Computed values

Crystal & Space group & Theory & Remark & Result \\
\hline
CoSbP & P2₁/c & r2SCAN + spin-orbit coupling & The undoped crystal's own electrons and holes change the coefficient by 10 μV/K or more up to 10¹⁸ per cm³ at 300 K, up to 10¹⁹ at 600 K and up to 10²⁰ at 900 K, and the second set's often at heavier doping and lower temperature too. Those values hang on the gap, and on giving electrons and holes the same relaxation time. r2SCAN usually makes a gap too narrow. HSE06 gives these bands a gap of 0.28 eV & undoped conductivity over relaxation time (third, 300 K) 0.026 ×10¹⁸ per Ω m s; undoped conductivity over relaxation time (third, 600 K) 0.66 ×10¹⁸ per Ω m s; undoped conductivity over relaxation time (third, 900 K) 3.0 ×10¹⁸ per Ω m s \\
SbTeI (antimony telluroiodide) & C2/m & HSE06 + spin-orbit coupling & - & undoped conductivity over relaxation time (600 K) 0.00029 ×10¹⁸ per Ω m s; undoped conductivity over relaxation time (900 K) 0.015 ×10¹⁸ per Ω m s \\
Ag₂CdSiTe₂Se₂ & Fmm2 & r2SCAN + spin-orbit coupling & The undoped crystal's own electrons and holes change the coefficient by 10 μV/K or more up to 10¹⁸ per cm³ at 600 K and up to 10¹⁹ at 900 K, and the second set's often at heavier doping and lower temperature too. Those values, of which some even have their sign reversed, hang on the gap, and on giving electrons and holes the same relaxation time. r2SCAN usually makes a gap too narrow. HSE06 gives these bands a gap of 0.91 eV & undoped conductivity over relaxation time (300 K) 0.00024 ×10¹⁸ per Ω m s; undoped conductivity over relaxation time (600 K) 0.055 ×10¹⁸ per Ω m s; undoped conductivity over relaxation time (900 K) 0.42 ×10¹⁸ per Ω m s \\
Ba₂SrCaTe₄ & P2/m & HSE06 + spin-orbit coupling & - & undoped conductivity over relaxation time (900 K) 3.8e-05 ×10¹⁸ per Ω m s \\
B2 TiOs & Pm-3m & r2SCAN + spin-orbit coupling & The undoped crystal's own electrons and holes change the coefficient by 10 μV/K or more up to 10²¹ per cm³ at 300 K, up to 10²¹ at 600 K and up to 10²¹ at 900 K, and the second set's often at heavier doping and lower temperature too. Those values hang on the overlap, and on giving electrons and holes the same relaxation time. HSE06 gives these bands no gap & undoped conductivity over relaxation time (300 K) 310 ×10¹⁸ per Ω m s; undoped conductivity over relaxation time (600 K) 310 ×10¹⁸ per Ω m s; undoped conductivity over relaxation time (900 K) 310 ×10¹⁸ per Ω m s \\
AuInO₂ & R-3m & HSE06 + spin-orbit coupling & - & undoped conductivity over relaxation time (600 K) 0.0011 ×10¹⁸ per Ω m s; undoped conductivity over relaxation time (900 K) 0.043 ×10¹⁸ per Ω m s \\